Cr₂VCs₃F₁₂ (#38) / PBEsol / volume of the conventional unit cell (Z = 2) 615.5 Å³
AlZn₂PN₄ (#7) / r²SCAN+rVV10 / volume of the conventional unit cell (16 atoms) 165.6 Å³
rock-salt ZrN (Fm-3m) / BEEF-vdW / volume of the conventional unit cell 97.56 Å³ / number of formula units Z 4
plumbic oxide (PbO₂) (#62) / PBEsol / volume of the conventional unit cell 160.8 Å³ / number of formula units Z 4
Ge₂SeTe (#166) / PET-OMat-S (machine-learned potential) / volume of the conventional unit cell (hexagonal axes) 298.5 Å³ / number of formula units Z 3
Ti5Pd3 (P4/mmm) / vdW-DF2 / volume of the conventional unit cell 136.5 Å³ / number of atoms in the cell 8
ordered In₀.₂₅Ga₀.₂₅Al₀.₅N (#38) / PBEsol / volume of the conventional unit cell (16 atoms) 189.8 Å³
Sn₂WZrS₈ (#12) / PET-OMAD-S (machine-learned potential) / volume of the conventional unit cell 545.2 Å³ / number of atoms in the cell 24